Calculated properties

Within GGA-PBEsol, Pt3Au2 (space group C2/m) is found to have a cell volume (Z = 2) of 157.4 Å³.